Calculated properties

ZrRhPd intermetallic (space group Cmmm, orthorhombic) by r2SCAN -> resistivity times mean free path along worst axis 27.3 ×10⁻¹⁶ Ω m²
6H-barium ruthenium trioxide by r2SCAN -> bulk modulus 147 GPa
sodium titanium oxide Na7Ti16O32 (space group Pm, monoclinic) by r2SCAN -> density 4.11 g/cm³, energy above competing phases 5 meV/atom, cohesive energy 6.21 eV/atom, states at Fermi level 0.14 per eV per atom
IrRhZnAl (space group F-43m), -1.6% biaxial strain in the (110) plane by HSE06 -> calculated band gap 0.00 eV
tantalum technetium ruthenium silicide TaTcRuSi (space group F-43m, cubic) by HSE06 -> calculated band gap 0.00 eV
FeB-type manganese monoboride, [010] axis strained uniaxially by -0.75% by PBEsol+DMFT -> calculated band gap 0.00 eV [experiment: unstrained MnB (Pnma): band gap 0 eV (a metal, no gap)]
wolframite-type ScTaO4 (space group P2/c), (010) surface, ending in 2 O over Sc, from the bulk band edges by r2SCAN -> surface ionization energy 7.37 eV
Y3Ag5Al6 intermetallic (space group Immm, orthorhombic) by r2SCAN -> unscreened plasma energy of free electrons 3.76 eV, least unscreened plasma energy over polarisations 2.67 eV, lowest plasmon 13.32 eV, plasmonic quality −ε1/ε2 at 633 nm 0.31, sunlight absorbed by an opaque piece 39 %, daylight through a 10 nm film 25 %
Y3Au2In3 intermetallic (space group P-62m, hexagonal) by r2SCAN -> states at the Fermi level per eV per atom of its element (Y 4d) 0.60, states at the Fermi level per eV per atom of its element (Au 5d) 0.059, states at the Fermi level per eV per atom of its element (In 5s) 0.039, states at the Fermi level per eV per atom of its element (In 5p) 0.34
rutile titania, oxygen divacancy (V_O–V_O) by HSE06 (remark: sensitive to the host's soft mode) -> net spin moment (charge 0) 4 μB
Cr3MnRh4 intermetallic (space group I4/mmm, tetragonal) by r2SCAN -> nearest neighbours (Cr–Rh) 2.63 Å, nearest neighbours (Mn–Rh) 2.66 Å
copper magnesium germanide Cu6MgGe (space group P4/mmm, tetragonal) by r2SCAN -> density of states within about 0.2 eV of the Fermi level 0.311 states/eV per atom
Ru2Rh2Co (space group R3m) by PBEsol -> lattice constant a 2.645 Å, lattice constant c 32.00 Å, density 12.00 g/cm³, mean distance to the nearest neighbour 2.588 Å
LaRh in contact with a-ZrO2 by r2SCAN with HSE06 band edges (remark: a learned potential made the glass; doubtful) -> hole barrier 4.322 eV
In2O3 (space group Pbcn), +1.5% uniaxial strain along [010], other dimensions held by r2SCAN -> static dielectric constant 14.0
pyrite-type ruthenium diselenide by r2SCAN + spin-orbit coupling (remark: The undoped crystal's own electrons and holes change the coefficient by 10 μV/K or more up to 10¹⁹ per cm³ at 600 K and up to 10²⁰ at 900 K, and the second set's often at heavier doping and lower temperature too. Those values, of which some even have their sign reversed, hang on the gap, and on giving electrons and holes the same relaxation time. r2SCAN usually makes a gap too narrow. HSE06 gives these bands a gap of 1.24 eV) -> undoped Seebeck coefficient (300 K) -585 μV/K, undoped Seebeck coefficient (600 K) -301 μV/K, undoped Seebeck coefficient (900 K) -203 μV/K